Computed values

- YPd2Ga (No. 62): DFT-r2SCAN rms displacement at 298 K (Ga, a) 0.086 Å, rms displacement at 298 K (Ga, b) 0.092 Å, rms displacement at 298 K (Ga, c) 0.083 Å
- La4PtAg3 (No. 25): DFT-r2SCAN mean Bader charge (La) 1.36 e, mean Bader charge (Pt) -1.77 e, mean Bader charge (Ag) -1.23 e
- Sr3Ge2P4 (P21/c), at 300 K: r2SCAN+rVV10 lattice thermal conductivity 4.5 W/(m K), isotopically pure lattice thermal conductivity 4.6 W/(m K), lattice thermal conductivity in 100 nm grains 2.6 W/(m K), lattice thermal diffusivity 3.0 mm²/s, isochoric heat capacity 1.52 MJ/(m³ K), heat capacity weighted anharmonic linewidth percent of frequency 1.1
- orthorhombic LaScO3 (Pnma): DFT-r2SCAN shear modulus 86 GPa, Young's modulus 221 GPa
- Ca3Rh4Ge4 (No. 217): DFT-r2SCAN mean Bader basin volume (Ca) 14.5 Å³, mean Bader basin volume (Rh) 21.8 Å³, mean Bader basin volume (Ge) 21.4 Å³
- tetragonal Sr2Nb5O9(001)/cubic GaAs(100), lattice match 2: r2SCAN+rVV10 (remark: this method failed a lab check: work of separation) work of separation 1.23 J/m²
- anti-K2NiF4-type Ca4Sb2O, conduction-band electrons: HSE06 + spin-orbit coupling highest power factor over relaxation time (300 K) 2.7 ×10¹⁰ W/(m K² s), highest power factor over relaxation time (600 K) 10 ×10¹⁰ W/(m K² s), highest power factor over relaxation time (900 K) 23 ×10¹⁰ W/(m K² s)
- TiTaW6 (Amm2): SevenNet-0 (machine-learned potential) volume 16 Å³ per atom
- AgGa5S8 (No. 111): DFT-r2SCAN electron density of states mass 0.26 m_e, effective density of conduction states at 300 K 3.3e+18 per cm³, distance to the next conduction band 0.69 eV, hole mass 1.2 m_e, hole density of states mass 4.6 m_e, effective density of valence states at 300 K 2.5e+20 per cm³
- CuAu-I-type GaSb0.5As0.5, substitutional Si on the Ga site: DFT-HSE06 transition level above valence band (+1/0) 0.66 eV, transition level below conduction band (+1/0) 0.00 eV
- C20H26O16Zn2 (No. 2), (1-10) face, terminated by O (out of ZnC3HO2), with H, C, O, ZnC3HO (out of ZnC3HO2) and CO beneath: r2SCAN+rVV10 computed gap at face 2.91 eV
- TaON (I41md): DFT-r2SCAN (remark: signs depend on the cell's orientation) electrons' part of the Pockels coefficient (r13) -2.41 pm/V, electrons' part of the Pockels coefficient (r51) -2.52 pm/V, electrons' part of the Pockels coefficient (r33) 1.30 pm/V
- NaO2Cl (C2/c), (100) surface, 14.5 Å film: TASK surface electron affinity 1.4 eV
- LuSc2Pd4Si4 (No. 71): DFT-r2SCAN interband ε2 (3 eV) 15, interband ε2 (5 eV) 8.2
- BaZrF6 (Cmme), interstitial Zr, in the growth that favours it most: r2SCAN with HSE06 band edges (remark: further charges may be stable) formation energy with Fermi level in mid gap -4.24 eV
- Y3Sc2Al3O12 (Ia-3d): DFT-r2SCAN static permittivity 14
- ZnIr2S4 (No. 227): DFT-r2SCAN band gap's slope at 300 K (by thermal expansion) -0.01 meV/K, band gap's zero point shift (by thermal expansion) -2 meV, band gap's shift at 300 K (by thermal expansion) -4 meV
- FeSeO4 (iron(II) selenate) (No. 63): r2SCAN+U (remark: without LO-TO splitting) top optical phonon 922 cm⁻¹
- GePbC (No. 119): LAK (remark: doubtful: it includes the strain energy of another functional's geometry) energy of formation 1.0 eV per atom
- Bi2Ge2Se5 (P-3m1): r2SCAN+rVV10 distance to the next valence band 0.37 eV
- Sr6YFe(BO3)6 (No. 148): r2SCAN+U and HSE06 highest polar longitudinal frequency 1352 cm-1
- BiNbO4 (bismuth niobate) (No. 2), substitutional Ti on the Nb site, site 2i at 0.26 0.67 0.18: r2SCAN with HSE06 band edges unpaired electrons (charge 0) 1, unpaired electrons (charge -1) 0.00
- VO(SeO3)·H2O (P-1): r2SCAN+U+rVV10 (remark: Some of its fitted couplings may be false, so none of these values can be relied on) Neel temperature 4.2 K, mean field temperature 7.5 K, Curie Weiss temperature 0.14 K, magnon bandwidth 5.3 meV, fastest magnon speed 1.5 km/s, slowest magnon speed 0.31 km/s
- TaNbGaB (P-3m1): DFT-r2SCAN computed band gap with spin-orbit coupling 0.00 eV